DFT results

| Formula | Symmetry | Theory | Remark | Result |
|---|---|---|---|---|
| CoFeAs | F-43m | r²SCAN+SOC | doubtful | net moment 3.21 μB/formula unit |
| Fe2(SeO3)3 | P6_3/m | BEEF-vdW | in its own antiferromagnetic order | magnetic moment per formula unit 0.00 μB |
| Ta2Fe3Ge | P6_3/mmc | r²SCAN+rVV10 | - | total magnetic moment 0.00 μB per formula unit |
| TlAgBiF6 | Cmmm | r2SCAN | - | total magnetic moment 0.00 μB per formula unit |
| ScOI | P2_1/c | r2SCAN | - | total magnetic moment 0.00 μB per formula unit |
| Au2NbVS4 | P-6m2 | r2SCAN | - | magnetic moment 0.00 μB/formula unit |
| TlAgCd2S4 | I-4 | r²SCAN+rVV10 | - | magnetic moment 0.00 μB per formula unit |
| Sr2Co(BO3)2 | C2/m | r²SCAN+U | - | net magnetic moment 0.00 μB/formula unit |
| Li4Fe2Si3O10 | C2/c | r²SCAN+U | - | net magnetic moment 0.00 μB/formula unit |
| BaHgSe2 | Pnnm | r²SCAN+rVV10 | - | net moment per formula unit 0.00 μB |
| Au2GeMoO6 | C2 | r2SCAN | - | net magnetic moment 0.00 μB/formula unit |
| PrSn3 | Pm-3m | r²SCAN+rVV10 | 4f moments left out | magnetic moment 0.00 μB per formula unit |